Simulation summary

r2SCAN+rVV10 predicts that TcI2Cl2 [Immm] has a splitting between the top valence band and the next same-spin band of 0.18 eV.